Computed values

| Compound | Theory | Remark | Result |
|---|---|---|---|
| tetragonal CuAl<sub>2</sub>(101) on top of monoclinic Al<sub>2</sub>O<sub>3</sub>(100) | r²SCAN+rVV10 | this method failed a lab check: work of separation | W<sub>sep</sub> 0.351 J m⁻² |
| rhombohedral MgPdF<sub>6</sub>(01-12) on top of orthorhombic PtF<sub>4</sub>(010) | r²SCAN+rVV10 | - | W<sub>sep</sub> 0.46 J m⁻²; shortest nearest-neighbor distance across the interface 1.94 Å; interface dipole potential step ΔV -2.55 eV |
| rhombohedral B<sub>13</sub>C<sub>2</sub>(01-12) on top of cubic CoGa(110) | r²SCAN+rVV10 | - | W<sub>sep</sub> 3.07 J m⁻²; shortest nearest-neighbor distance across the interface 1.98 Å; interfacial contact potential 0.41 eV |
| I-42d CuInS2(103) on Cm AlGa3N4(010) [wurtzite (11-20)] | r²SCAN+rVV10 | - | W<sub>sep</sub> 1.15 J m⁻²; shortest nearest-neighbor distance across the interface 1.90 Å; interface dipole potential step ΔV 0.819 eV |
| Pd(001) on WC-ended W2C(110) (ζ-Fe2N structure) | r²SCAN+rVV10 | - | W<sub>sep</sub> 4.18 J m⁻²; work of adhesion (limited to the metal's work of cohesion) 4.18 J m⁻²; equilibrium wetting angle θ<sub>eq</sub> 6 degrees; interfacial separation 1.57 Å |
| cubic GaP(110) on top of monoclinic HfSe<sub>3</sub>(001) | r²SCAN+rVV10 | - | W<sub>sep</sub> 0.336 J m⁻²; shortest nearest-neighbor distance across the interface 3.20 Å; interface dipole potential step ΔV 0.612 eV |
| diamond-type C(110) with an Ir(111) overlayer | r²SCAN+rVV10 | this method failed its lab check | W<sub>sep</sub> 4.79 J m⁻²; work of adhesion (limited to the metal's work of cohesion) 4.79 J m⁻²; equilibrium wetting angle θ<sub>eq</sub> 50 degrees |
| rhombohedral CaPtF<sub>6</sub>(01-12) on top of rhombohedral AlF<sub>3</sub>(10-11) | r²SCAN+rVV10 | - | W<sub>sep</sub> 0.75 J m⁻²; shortest nearest-neighbor distance across the interface 1.83 Å; interface dipole potential step ΔV -2.15 eV |